Calculated properties

Formula, Symmetry, Theory, Result
yttrium zirconium molybdenum hydride Y₂Zr₂MoH₆, I4/mmm, DFT-PBEsol, unit-cell volume 261.8 Å³; number of atoms in the cell 22
antiperovskite Ca3SnO, Pm-3m, PBE0, unit cell volume (Z = 1) 112.8 Å³
CoNiO2, R-3m, rigid-ion Morse (force field), "cell volume (hexagonal axes, Z = 3) 112.4 Å³; volume per atom 9.363 Å³"
intermetallic TiMo, Pm3̄m, DFT-PBE, cell volume (Z = 1) 31.94 Å³
LuAgS2, I41md, r2SCAN+rVV10, cell volume V 330.7 Å³; number of atoms in the cell 16; volume per atom 20.67 Å³
CsPbI₂Br, P4/mmm, revPBE+D3, volume of the conventional unit cell (5 atoms) 239.0 Å³
beryllium silver lead selenide BeAg₂PbSe₄, I4̄, r2SCAN+rVV10, volume of the conventional unit cell 397.4 Å³; number of formula units Z 2
TiTa₂Si₂C₅, P3m1, DFT-PBEsol, cell volume V (10 atoms) 122.3 Å³
Mg4Se3S, Pm-3m, DFT (LDA), volume of the conventional unit cell 155.6 Å³; number of formula units Z 1; volume per atom 19.45 Å³
SrCu2S2, P-3m1, PBEsol+D3, cell volume V 86.94 Å³; number of atoms in the cell 5
CsSrH₂F, P4/mmm, PET-MAD-S 1.6+D3(BJ) (machine-learned potential), unit cell volume (Z = 1) 109.9 Å³; volume per atom 21.97 Å³
intermetallic TiAu₄, I4/m, DFT-r2SCAN, unit cell volume (10 atoms) 169.5 Å³
YPt2Pd3, R-3m, DFT-r2SCAN, "unit cell volume (hexagonal axes, 36 atoms) 591.8 Å³"
Au₂Ga₂SSe₃, C2, DFT-r2SCAN, cell volume V (16 atoms) 383.7 Å³; volume per atom 23.98 Å³
MgSb₂O₆, P312, DFT-HSE06, unit cell volume 96.66 Å³; number of formula units Z 1; volume per atom 10.74 Å³
intermetallic LaYCd₂, Fm3̄m, r2SCAN+SOC, unit cell volume 454.2 Å³; number of formula units Z 4
zinc tin oxide ZnSnO₃, Pnma, DFT-r2SCAN, unit cell volume 220.0 Å³; number of formula units Z 4; volume per atom 11.00 Å³
MgSnSeTe, P3m1, r2SCAN+rVV10, conventional cell volume (Z = 2) 252.9 Å³
intermetallic Sc₂MnIr₂Sn, P3̄m1, DFT-r2SCAN, unit cell volume (6 atoms) 103.6 Å³
ScZnGaO4, R3m, DFT-PBE, unit cell volume (hexagonal axes) 246.2 Å³; number of atoms in the cell 21
PdSO, R3m, PBE+D3(BJ), cell volume V (hexagonal axes) 144.1 Å³; number of atoms in the cell 9
wurtzite CdS, P63mc, WC, volume of the conventional unit cell 98.67 Å³; number of atoms in the cell 4
cubic ZrOS, -, DFT-r2SCAN, cell volume (12 atoms) 187.3 Å³
Au₄BN₂Cl, P4/mmm, PET-OMAD-S (machine-learned potential), volume of the conventional unit cell (8 atoms) 122.9 Å³
Sn₂SSe, Pmn2₁, DFT (LDA), conventional cell volume 195.1 Å³; number of formula units Z 2; volume per atom 24.39 Å³
intermetallic Ta₄Co₃, I4̄3d, DFT-PBE, conventional cell volume (Z = 4) 430.9 Å³
potassium cadmium tin phosphide K₂Cd₃SnP₄, Cm, DFT-HSE06, unit cell volume 524.6 Å³; number of atoms in the cell 20
aluminum chloride AlCl₃, C2/m, optB86b-vdW, volume of the unit cell 354.7 Å³; number of formula units Z 4
Si₂GeN₄, Imma, PET-MAD-S 1.6 (machine-learned potential), unit cell volume 245.4 Å³; number of atoms in the cell 28
ordered Hf₀.₅Zr₀.₅O₂, I4₁/a, SevenNet-0 (machine-learned potential), unit-cell volume 276.6 Å³; number of atoms in the cell 24; volume per atom 11.52 Å³
strontium aluminum niobium oxide SrAl₂NbO₆, I4̄2m, SevenNet-0 (machine-learned potential), unit-cell volume 207.3 Å³; number of atoms in the cell 20
GdSbO₄, P2₁/c, DFT-r2SCAN, unit cell volume (Z = 4) 307.4 Å³